Computed values

* MgInSbTe in I2_12_12_1, No. 24: r²SCAN+rVV10 net moment 0.00 μB per formula unit
* CsK2Mn2F9 in P-62c: PBE+U (remark: another spin order may be lower) net moment 7.99 μB per formula unit
* Na3Dy4CuPd24O32 in R3, No. 146: DFT (r2SCAN) (remark: 4f moments left out) net moment 0.00 μB per formula unit
* KHg2PdF8 in P-1, No. 2: DFT (r2SCAN) net moment 0.00 μB per formula unit